Calculated properties

* Rb2Mo3O9(TeO3) [R3], (0001) surface: r2SCAN surface energy 0.27 J/m2
* PbZrS$_3$ [#62], holes in the valence band: r²SCAN + SOC Seebeck coefficient at 900 K (doping 1e+18 per cm³) 710 μV/K, Seebeck coefficient at 900 K (doping 1e+19 per cm³) 512 μV/K, Seebeck coefficient at 900 K (doping 1e+20 per cm³) 316 μV/K, Seebeck coefficient at 900 K (doping 1e+21 per cm³) 139 μV/K